DFT results

compound	symmetry	case	method	remark	result
Mg4CdTe5	P3m1	(10-10) surface, ending in Mg3Cd2Te5 over Mg5Te5, from the bulk band edges	HSE06	-	surface electron affinity χ 3.58 eV
La2CuZn3Ga4	P-4m2	-	r²SCAN	-	number of 5d electrons per lanthanum atom in filled states 2.4; DOS-weighted average of E − EF over occupied La 5d states -2.21 eV; number of 4f electrons per lanthanum atom in filled states 0.2; DOS-weighted average of E − EF over occupied La 4f states -1.61 eV; number of 3d electrons per copper atom in filled states 9.7; DOS-weighted average of E − EF over occupied Cu 3d states -3.03 eV
AgYS2	C2/m	-	PBEsol	doubtful	CBM effective mass 0.81 m₀
InSeBr	P63mc	-	LDA	doubtful: the cell is unstable against strain in DFT	C44 7.09 GPa; Poisson's ratio (Voigt–Reuss–Hill average) 0.318